According to r2SCAN, Na2IrAgH6 in P-3m1 has an electric field gradient (EFG) Vzz at hydrogen nuclei of 1.13 ×10²¹ V/m², a quadrupole asymmetry parameter for hydrogen of 0.08, a H NQCC (absolute value) of 0.078 MHz and a highest ν_NQR(H) of 0.060 MHz. At the r2SCAN+D3(BJ) level, Na2RhO2F in P-3m1 shows an average electron effective mass of 1.40 m0. At the r2SCAN+SOC level, W5Nb3 in P-4m2 shows a formation enthalpy of 0.2 eV/atom. At the r2SCAN+rVV10 level, indium(I) fluoride in P4/nmm shows a compression modulus of 20 GPa. According to r2SCAN+rVV10, Pnma NdScO3(001) on P21/m TiS3(10-1) has an ideal work of separation (W_sep) of 0.85 J/m^2, a minimum interfacial distance of 1.81 Å and an interfacial dipole shift of -1.07 eV. According to r2SCAN, CuMgSi4O10 in P4/ncc has a shortest Si–O distance of 1.60 Å, a shortest Cu–O distance of 1.95 Å and a shortest Mg–O distance of 2.13 Å. At the PBEsol level, a neutral Ti-on-Pd antisite defect (site 1 of 4) in Mg2TiPd9 in P4/mmm (48-atom cell, from the pure elements) (remark: doubtful) shows a defect formation enthalpy ΔHf of -0.7 eV. At the r2SCAN+rVV10 level, cubic SrS(100) with a hexagonal Tm(0001) overlayer shows a minimum interfacial distance of 2.74 Å and an interfacial dipole shift of 1.39 eV. According to r2SCAN, KGd2CuMo4O16 in C2/c has a shortest Mo–O distance of 1.74 Å, a shortest Cu–O distance of 2.01 Å, a shortest Gd–O distance of 2.31 Å and a shortest K–O distance of 2.69 Å. At the revPBE+D3 level, rock-salt SrSe in Fm-3m shows a lattice constant a of 6.200 Å. Experiment gives it a = 6.24 Å (NaCl type). According to HSE06, Cu2HgSnTe4 in I-42m has a theoretical direct gap Eg^dir of 0.40 eV, a theoretical band gap with SOC of 0.15 eV and a theoretical minimum direct band gap with spin-orbit coupling of 0.15 eV. At the r2SCAN shifted to the HSE06 gap level, NH4CsCl2 in I4_1/amd shows a refractive index for 589 nm light polarised normal to the c axis of 1.58 and a refractive index for 589 nm light polarised parallel to the c-axis of 1.56. According to r2SCAN+rVV10 with HSE06 band edges, Sb-site C in Ca6Sb2AsP in P2_1/c (in the growth that favours it most) (remark: further charges may be stable) has a charge-state +3 formation energy (EF at the VB maximum) of 2.88 eV, a charge-state +2 formation energy (EF at the VB maximum) of 3.02 eV, a charge-state +1 formation energy (EF at the VB maximum) of 3.64 eV, a charge-state 0 formation energy (EF at the VB maximum) of 4.07 eV and a charge-state -1 formation energy (EF at the VB maximum) of 5.00 eV. At the r2SCAN+U level, FeGaIrO6 in P-31c shows a ratio of bulk modulus to shear modulus of 2.10, a longitudinal elastic wave velocity (vl) of 6.50 km/s, a transverse elastic wave velocity vt of 3.51 km/s, an average speed of sound of 3.92 km/s, a θD of 535 K and a minimum lattice contribution to the thermal conductivity of 1.6 W/mK. According to HSE06, TiNb2Cu in P4mm (remark: doubtful: it includes the strain energy of another functional's geometry) has a formation enthalpy of 0.1 eV/atom. According to PBEsol, a neutral Sn vacancy (next to 2 C) in Sn2Ge5C in Pm (32-atom cell) has a mean density of states in a window of roughly ±0.4 eV centred on EF of 0.266 states/eV per atom.